First-principles data

With DFT-PBE, we obtain for rock-salt LaP a total magnetic moment per atom of 0.0 Bohr magnetons per atom.

With DFT (r2SCAN), we obtain for AgTeS (#10) a total magnetic moment per atom of 0.0 Bohr magnetons per atom.